At the r²SCAN level, Rb4Li4Cu2Ga2Se5S3 (C2) shows a unit-cell volume of 1878 Å³ and a number of formula units Z of 4.
According to GGA-PBEsol, FeSn4 (P4/mcc) has a unit-cell volume (10 atoms) of 219.8 Å³.
According to GGA-PBE, LiMn2F6 (P21/c) has a unit cell volume (Z = 2) of 215.6 Å³.
According to GGA-PBEsol, Sc2In2GaN5 (Cm) has a cell volume V of 228.0 Å³ and a number of formula units Z of 2.
According to PET-OMat-S (machine-learned potential), TaPtAl (F-43m) has a volume of the conventional unit cell (12 atoms) of 223.0 Å³.
At the r²SCAN level, YCoZn4 (R3m) shows a cell volume V (hexagonal axes) of 277.4 Å³ and a number of formula units Z of 3.
According to r2SCAN+U, Na2Sr2NpO6 (C2/m) has a unit cell volume (22 atoms) of 374.9 Å³.
According to r2SCAN+U, TaMo2O6 (P42nm) has a unit cell volume (18 atoms) of 213.1 Å³.